Simulation summary

When orthorhombic Sc4AsSe3 (space group #65) is calculated with r²SCAN, the bulk modulus B is 86 GPa. We ran r²SCAN on tetragonal AgF2 (argentic fluoride) (space group #140) and found that its bulk modulus B is 64 GPa. When trigonal Sr3Mg2Ag2Sb4 (space group #164) (on the lattice of Sr3Mg2Ag2As4) is calculated with PET-MAD-S 1.6 (machine-learned potential), the bulk modulus B is 83 GPa. When VMn2CoIr2Ga2 (space group P-4m2) is calculated with r²SCAN, the bulk modulus B is 183 GPa. We ran r2SCAN+rVV10 on Sr2Ca2Sb2O (space group I4/mmm) and found that its bulk modulus B is 51 GPa. We ran r2SCAN+rVV10 on monoclinic LiBiI4 (space group #10) and found that its bulk modulus B is 15 GPa. When Al8AsN7 (space group F-43m) is calculated with GGA-PBEsol, the bulk modulus B is 168 GPa. When orthorhombic Na2TeO4 (sodium tellurate(VI)) (space group #60) is calculated with r²SCAN, the bulk modulus B is 72 GPa. When monoclinic LaWON2 (space group #14) is calculated with r²SCAN, the bulk modulus B is 227 GPa. We ran r²SCAN on tetragonal GaN (gallium mononitride) (space group #136) and found that its bulk modulus B is 185 GPa. In the lab, GaN (hexagonal, P63mc) shows a bulk modulus of 188 GPa. We ran r²SCAN on Y2PtSi2 (space group C2/m) and found that its bulk modulus B is 111 GPa. When LiAlMo2N4 (space group Pnnm) is calculated with r²SCAN, the bulk modulus B is 273 GPa.